## Ba2La2CoTe2O12 (space group No. 148), (01-15) facet, terminated by LaO2 over Ba, from the bulk band edges
HSE06 results
VBM depth below vacuum: 5.42 eV

## HfFeAl (space group No. 74)
r2SCAN results
plasma frequency ωp: 3.90 eV
rms Fermi velocity ⟨v_F²⟩^(1/2): 4.13 ×10⁵ m/s
interconnect figure of merit ρλ: 14.3 ×10⁻¹⁶ Ω m²
smallest principal plasma frequency: 3.05 eV
highest plasma frequency ωp in any direction: 4.41 eV
ρλ product along the best axis: 11.5 ×10⁻¹⁶ Ω m²

## barium dysprosium niobate (space group No. 225)
r2SCAN results
elastic stiffness C11: 304 GPa
elastic stiffness C12: 75.1 GPa
elastic stiffness C44: 71.8 GPa

## Ni9Sb2As (space group No. 123)
r2SCAN results
4s orbital population per As atom (occupied states): 1.7
band center ε_4s − EF of occupied As states: -12.77 eV
4p orbital population per As atom (occupied states): 3.7
band center ε_4p − EF of occupied As states: -5.78 eV

## Hf2Ti3Pt (space group R-3m)
PBEsol results
calculated bandgap energy: 0.00 eV

## rubidium chloride (space group No. 160)
r2SCAN results
compression modulus: 17 GPa
lab value: RbCl (rock salt, Fm-3m): bulk modulus = 16.33 GPa (300 K, adiabatic, from single-crystal elastic constants, resonance)

## ZrTiNi2 (space group R-3m)
r2SCAN results
worst-axis resistivity scaling figure of merit ρ0 × λ: 20.7 ×10⁻¹⁶ Ω m²

## Gd7LuO12 (space group No. 24)
r2SCAN results
magnetic polarization J: 0.26 T

## LaAuSb2 (space group No. 129)
r2SCANh results
heat of formation: -0.91 eV atom⁻¹

## CaSn3Te4 (space group No. 65)
r2SCAN+rVV10 shifted to the HSE06 gap results
RI at 589 nm (along a): 4.80
RI at 589 nm (along b): 4.17
index of refraction along c at a wavelength of 589 nm: 4.86

## BaPd6Ag6 (space group Immm)
r2SCAN results
D(EF): 0.35 per eV per atom

## Ta2VC2 (space group C2/m)
r2SCAN results
electric field gradient Vzz at V: -7.61 ×10²¹ V/m²
V-site field-gradient asymmetry parameter: 0.38
magnitude of the V quadrupole coupling constant: 9.57 MHz
max. NQR freq. (V): 2.02 MHz

## Ge-fresnoite (barium titanium germanate) (space group No. 100)
r2SCAN results
E_hull: 9 meV atom⁻¹
cohesive energy of the solid: 5.71 eV atom⁻¹
ρ_calc: 4.80 g/cm^3
lab value: density = 4.89 g/cm³ (fresnoite type, powder, X-ray)

## Nd4O4Se3 (space group No. 38)
r2SCAN results
vibrational free energy at 50 K: 42 meV atom⁻¹
vibrational free energy at 100 K: 39 meV atom⁻¹
vibrational free energy at 200 K: 22 meV atom⁻¹
vibrational free energy at 298 K: -3 meV atom⁻¹
vibrational free energy at 600 K: -124 meV atom⁻¹
vibrational free energy at 1000 K: -341 meV atom⁻¹

## orthorhombic nickel germanide (space group No. 62)
r2SCAN results
rigidity modulus: 71 GPa
Young's modulus (Y): 184 GPa

## MgCd5Se6 (space group P-62m)
HSE06 results
heat of formation: -0.76 eV atom⁻¹

## MgAg2GeTe4 (space group No. 121)
HSE06 results
heat of formation: -0.37 eV atom⁻¹

## Pb2NbO2(SeO3)2Cl (space group No. 4)
HSE06 results
high-frequency dielectric constant ε∞: 4.01
index of refraction: 2.00
double refraction: 0.187
below-bandgap Fresnel reflectance: 0.112
optical polarizability: 28.1 Å³ per formula unit

## BaB4S7 (space group No. 31)
r2SCAN results
remark: signs depend on the cell's orientation
d33 (SHG): -17.6 pm/V
d31 (SHG): 8.16 pm/V
d32 (SHG): 4.79 pm/V

## P-3m1 SnSe2(0001) on P-1 CaGe2O5(100)
r2SCAN+rVV10 results
ideal work of separation (W_sep): 0.311 J/m²
minimum interfacial distance: 2.82 Å
interface dipole barrier: -0.171 eV

## AgCoScF6 (space group P-31c)
r2SCAN+U results
2p orbital population per F atom (occupied states): 5.7
F 2p-band center vs. VBM (occupied states): -4.38 eV

## Cu7AuIn8S16 (space group No. 82), NM calculation
r2SCANh results
heat of formation: -0.65 eV atom⁻¹

## MgPd4Zn2Sn (space group No. 123)
r2SCAN results
CIE 1976 lightness: 78
CIELAB a*: 9
b* value: 18
chroma in the CIE L*a*b* colour space: 20

## RaP2O6 (space group P-31m)
MS-PBEl results
remark: doubtful
hole conductivity effective mass (directional harmonic mean): 2.757 m₀